First-principles data

Crystal & Symmetry & Functional & Result \\
\hline
Y$_2$CN$_3$Br & Cmmm, No. 65 & HSE06 hybrid DFT & calculated minimum direct energy gap 3.63 eV; calculated electronic band gap E$_g$ with SOC included 2.89 eV \\
alpha-FeP$_4$ & - & r2SCAN meta-GGA & elastic constant C$_{11}$ 276 GPa; elastic constant C$_{12}$ 75.9 GPa; elastic constant C$_{13}$ 78.7 GPa; elastic constant C$_{22}$ 283 GPa; elastic constant C$_{23}$ 78.8 GPa; elastic constant C$_{33}$ 265 GPa \\